CaZnTa2N2O4 (space group I-42m)
functional: hybrid DFT (HSE06)
mixing energy relative to CaTaNO₂ and ZnTaNO₂ in the I4/mcm structure: -1.957 meV/atom